Simulation summary

AMSET without the carriers' screening of phonons (r2SCAN's bands fitted to HSE06's, with spin-orbit coupling) predicts that triclinic TlSnSe3 (#2) has a share of polar phonons in the pure crystal's scattering of holes at 900 K of 84 %, a ratio of the best axis's peak power factor with holes at 900 K by AMSET to the worst axis's at that doping of 2.8, a peak power factor with holes at 900 K by AMSET along the best axis of 5.2 μW/(cm K²), a conductivity with 10¹⁹ holes per cm³ at 900 K by AMSET of 2 S/cm and a mobility with 10¹⁹ holes per cm³ at 900 K by AMSET of 1 cm²/(V s).